{"compound": "film of hexagonal GaN(10-10) on SiC(111)B [F-43m]", "method": "HSE06", "remark": "this method missed its lab check", "ΔEv (film relative to the substrate) [eV]": -0.89, "ΔEc (film relative to the substrate) [eV]": 0.11, "lab value": "the interface of SiC with GaN: valence band offset = 1.02 eV (in size, on 6H-SiC, type-II), conduction band offset = 0.62 eV (in size, on 6H-SiC, type-II)"}
{"compound": "I-42d CuAlTe2(110) on P-4m2 AlInAs2(100) [zincblende (110)]", "method": "r2SCAN+rVV10", "remark": "not checked against measurements", "ΔEv (film relative to the substrate) [eV]": 0.42, "ΔEc (film relative to the substrate) [eV]": 0.85}
{"compound": "film of tetragonal K2MgH4(001) on orthorhombic Bi2O2S(011)", "method": "r2SCAN+rVV10 with HSE06 band edges", "ΔEv (film relative to the substrate) [eV]": -0.213, "ΔEc (film relative to the substrate) [eV]": 3.05}
{"compound": "film of perovskite NdScO3(100) on rhombohedral BaTiO3(11-20)", "method": "r2SCAN+rVV10 with HSE06 band edges", "remark": "4f levels left out", "ΔEv (film relative to the substrate) [eV]": -0.02, "ΔEc (film relative to the substrate) [eV]": 2.44}
{"compound": "C2/m ZnV2O6(10-1) on P63mc InN(10-10)", "method": "r2SCAN+rVV10 with HSE06 band edges", "ΔEv (film relative to the substrate) [eV]": -1.63, "ΔEc (film relative to the substrate) [eV]": 1.27}
{"compound": "film of TiO2(110) [P4_2/mnm] on orthorhombic Ca2SnO4(010)", "method": "r2SCAN+rVV10 with HSE06 band edges", "ΔEv (film relative to the substrate) [eV]": 0.423, "ΔEc (film relative to the substrate) [eV]": -0.677}
{"compound": "film of tetragonal InGaP2(100) [zincblende (110)] on tetragonal AlInAs2(100) [zincblende (110)]", "method": "r2SCAN+rVV10 with dielectric-dependent hybrid r2SCAN band edges", "remark": "not checked against measurements", "ΔEv (film relative to the substrate) [eV]": -0.20, "ΔEc (film relative to the substrate) [eV]": 0.10}
{"compound": "Cmcm Sr2Ta2O7(010) on P21/c Ba3As14(010)", "method": "r2SCAN+rVV10 with HSE06 band edges", "ΔEv (film relative to the substrate) [eV]": -3.59, "ΔEc (film relative to the substrate) [eV]": -0.99}
{"compound": "film of cubic GaN(110) on trigonal HfS2(0001)", "method": "r2SCAN+rVV10 with HSE06 band edges", "ΔEv (film relative to the substrate) [eV]": 0.58, "ΔEc (film relative to the substrate) [eV]": 1.74}
{"compound": "film of γ-AgI(100) on cubic ScAuSn(100), lattice match 3", "method": "r2SCAN+rVV10 with HSE06 band edges", "ΔEv (film relative to the substrate) [eV]": -2.21, "ΔEc (film relative to the substrate) [eV]": -0.0913}
{"compound": "film of monoclinic Zn3Mo2O9(101) on rhombohedral GaBO3(10-14)", "method": "r2SCAN+rVV10 with HSE06 band edges", "ΔEv (film relative to the substrate) [eV]": 1.16, "ΔEc (film relative to the substrate) [eV]": -0.74}
{"compound": "R-3m SnSb2Te4(0001) on C2/c BiVO4(010)", "method": "r2SCAN+rVV10 with HSE06 band edges", "ΔEv (film relative to the substrate) [eV]": 2.65}
{"compound": "film of cubic Mg2Sn(110) on sulvanite-type Cu3TaTe4(110)", "method": "r2SCAN+rVV10 with HSE06 band edges", "ΔEv (film relative to the substrate) [eV]": 1.15, "ΔEc (film relative to the substrate) [eV]": -0.44}
{"compound": "film of cubic CdTe(110) on rhombohedral NaHoS2(10-14)", "method": "r2SCAN+rVV10 with HSE06 band edges", "remark": "4f levels left out", "ΔEv (film relative to the substrate) [eV]": 0.662, "ΔEc (film relative to the substrate) [eV]": -1.16}
{"compound": "F-43m CuI(110) on F-43m NbFeSb(110), fit 2", "method": "r2SCAN+rVV10 with HSE06 band edges", "ΔEv (film relative to the substrate) [eV]": -0.502, "ΔEc (film relative to the substrate) [eV]": 0.798}
{"compound": "film of 1:2 ordered perovskite Ba3MgNb2O9(0001) on orthorhombic Ta3N5(110)", "method": "r2SCAN+rVV10 with HSE06 band edges", "ΔEv (film relative to the substrate) [eV]": -1.71, "ΔEc (film relative to the substrate) [eV]": 0.314}
{"compound": "film of hexagonal Si3N4(0001) on cubic GaP(111)A, lattice match 2", "method": "r2SCAN+rVV10 with HSE06 band edges", "ΔEv (film relative to the substrate) [eV]": -0.407, "ΔEc (film relative to the substrate) [eV]": 3.17}
{"compound": "F-43m AlSb(110) on Pnma SrTa2O6(001)", "method": "r2SCAN+rVV10 with HSE06 band edges", "ΔEv (film relative to the substrate) [eV]": 3.89, "ΔEc (film relative to the substrate) [eV]": 0.64}
{"compound": "film of cubic Cs2SnCl6(111) on cubic Ge(111)", "method": "r2SCAN+rVV10 with HSE06 band edges", "ΔEv (film relative to the substrate) [eV]": -3.16, "ΔEc (film relative to the substrate) [eV]": 0.0866}
{"compound": "film of tetragonal Ba2OTe(001) on orthorhombic ScAlO3(100)", "method": "r2SCAN+rVV10 with HSE06 band edges", "ΔEv (film relative to the substrate) [eV]": 2.97, "ΔEc (film relative to the substrate) [eV]": -1.15}
{"compound": "film of trigonal MgO2H2(0001) on hexagonal CuAlO2(10-10)", "method": "r2SCAN+rVV10 with HSE06 band edges", "ΔEv (film relative to the substrate) [eV]": 0.256, "ΔEc (film relative to the substrate) [eV]": 3.30}
{"compound": "C2/c Nb2O5(100) on Fm-3m SrCl2(111)", "method": "r2SCAN+rVV10 with HSE06 band edges", "ΔEv (film relative to the substrate) [eV]": -0.62, "ΔEc (film relative to the substrate) [eV]": -3.16}
{"compound": "R-3m NaTlO2(10-11) on Ibam SiSe2(100)", "method": "r2SCAN+rVV10 with HSE06 band edges", "ΔEv (film relative to the substrate) [eV]": 0.32, "ΔEc (film relative to the substrate) [eV]": -0.51}
{"compound": "film of orthorhombic Ca2Sn(101) on orthorhombic MgGeN2(120)", "method": "r2SCAN+rVV10 with HSE06 band edges", "ΔEv (film relative to the substrate) [eV]": 2.24, "ΔEc (film relative to the substrate) [eV]": -1.55}
{"compound": "film of orthorhombic YCuS2(001) on cubic GaAs(111)B, lattice match 2", "method": "r2SCAN+rVV10 with HSE06 band edges", "ΔEv (film relative to the substrate) [eV]": -1.06, "ΔEc (film relative to the substrate) [eV]": 0.289}
{"compound": "film of monoclinic InTaO4(110) on cubic LuNiSb(110)", "method": "r2SCAN+rVV10 with HSE06 band edges", "ΔEv (film relative to the substrate) [eV]": -4.34, "ΔEc (film relative to the substrate) [eV]": 0.67}
{"compound": "film of cubic InSb(110) on perovskite PrScO3(100)", "method": "r2SCAN+rVV10 with HSE06 band edges", "remark": "4f levels left out", "ΔEv (film relative to the substrate) [eV]": 3.37, "ΔEc (film relative to the substrate) [eV]": -2.61}
{"compound": "film of cubic CdS(110) on tetragonal AgInSe2(110)", "method": "r2SCAN+rVV10 with dielectric-dependent hybrid r2SCAN band edges", "remark": "not checked against measurements", "ΔEv (film relative to the substrate) [eV]": -1.14, "ΔEc (film relative to the substrate) [eV]": 0.41}
{"compound": "film of chalcopyrite MgGeP2(110) on tetragonal CdSiAs2(110)", "method": "HSE06", "remark": "not checked against measurements", "ΔEv (film relative to the substrate) [eV]": -0.62, "ΔEc (film relative to the substrate) [eV]": 0.00}
{"compound": "P-3m1 SrZn2As2(0001) on I-42d AgAlTe2(110)", "method": "r2SCAN+rVV10 with HSE06 band edges", "ΔEv (film relative to the substrate) [eV]": 0.38, "ΔEc (film relative to the substrate) [eV]": -0.50}
{"compound": "film of TiO2(101) [P4_2/mnm] on tetragonal ZnF2(101), lattice match 2", "method": "r2SCAN+rVV10 with HSE06 band edges", "ΔEv (film relative to the substrate) [eV]": 1.87, "ΔEc (film relative to the substrate) [eV]": -0.912}
{"compound": "P42/mnm MgSb2O6(101) on P2/c InTaO4(010)", "method": "r2SCAN+rVV10 with HSE06 band edges", "ΔEv (film relative to the substrate) [eV]": -1.07, "ΔEc (film relative to the substrate) [eV]": -3.16}